Calculated properties

| Crystal | Space group | Functional | Result |
|---|---|---|---|
| Y$_{2}$MgInC | P4/mmm | DFT-r2SCAN | number of 4d electrons per yttrium atom in filled states 2.0; number of 5s electrons per indium atom in filled states 1.3; In 5s-band center vs. E$_{F}$ (occupied states) -5.43 eV; number of 5p electrons per indium atom in filled states 2.7; In 5p-band center vs. E$_{F}$ (occupied states) -1.27 eV; number of 2p electrons per carbon atom in filled states 3.7 |
| CaCoSi | P4/nmm | r²SCAN+rVV10 | number of 3d electrons per cobalt atom in filled states 8.1; Co 3d-band center vs. E$_{F}$ (occupied states) -2.01 eV; number of 3p electrons per silicon atom in filled states 3.4; Si 3p-band center vs. E$_{F}$ (occupied states) -3.09 eV |
| La$_{2}$Cu$_{4}$ZnAl$_{3}$ | P-4m2 | DFT-r2SCAN | number of 5d electrons per lanthanum atom in filled states 2.4; La 5d-band center vs. E$_{F}$ (occupied states) -2.12 eV; number of 4f electrons per lanthanum atom in filled states 0.1; La 4f-band center vs. E$_{F}$ (occupied states) -1.72 eV; number of 3d electrons per copper atom in filled states 9.7; Cu 3d-band center vs. E$_{F}$ (occupied states) -3.29 eV |
| VCo$_{2}$Ni | P4/mmm | DFT-r2SCAN | number of 3d electrons per vanadium atom in filled states 3.9; V 3d-band center vs. E$_{F}$ (occupied states) -3.04 eV; number of 3d electrons per cobalt atom in filled states 7.8; Co 3d-band center vs. E$_{F}$ (occupied states) -2.61 eV; number of 3d electrons per nickel atom in filled states 8.8; Ni 3d-band center vs. E$_{F}$ (occupied states) -2.68 eV |
| Ba$_{2}$Cu$_{2}$Zn$_{3}$ | C2/m | DFT-r2SCAN | number of 5p electrons per barium atom in filled states 6.0; Ba 5p-band center vs. E$_{F}$ (occupied states) -14.15 eV; number of 3d electrons per copper atom in filled states 9.8; Cu 3d-band center vs. E$_{F}$ (occupied states) -3.10 eV; number of 3d electrons per zinc atom in filled states 10; Zn 3d-band center vs. E$_{F}$ (occupied states) -7.36 eV |
| Pd12In3Bi | P4/mmm | DFT-r2SCAN | number of 6s electrons per bismuth atom in filled states 1.7; Bi 6s-band center vs. E$_{F}$ (occupied states) -11.15 eV; number of 6p electrons per bismuth atom in filled states 2.9; Bi 6p-band center vs. E$_{F}$ (occupied states) -4.56 eV |
| C$_{10}$H$_{10}$O$_{12}$Zn$_{2}$ | P2$_{1}$/c | r²SCAN+rVV10 | number of 3d electrons per zinc atom in filled states 10; centre of gravity of the occupied Zn 3d states with respect to the top of the valence band -4.03 eV; number of 1s electrons per hydrogen atom in filled states 0.4; centre of gravity of the occupied H 1s states with respect to the top of the valence band -6.89 eV; number of 2p electrons per carbon atom in filled states 2.4; centre of gravity of the occupied C 2p states with respect to the top of the valence band -5.00 eV |
| queitite (Pb$_{4}$Zn$_{2}$Si$_{3}$O$_{11}$(SO$_{4}$)) | - | DFT-r2SCAN | number of 6s electrons per lead atom in filled states 1.9; centre of gravity of the occupied Pb 6s states with respect to the top of the valence band -5.19 eV; number of 6p electrons per lead atom in filled states 0.9; centre of gravity of the occupied Pb 6p states with respect to the top of the valence band -3.32 eV; number of 3d electrons per zinc atom in filled states 9.9; centre of gravity of the occupied Zn 3d states with respect to the top of the valence band -4.29 eV |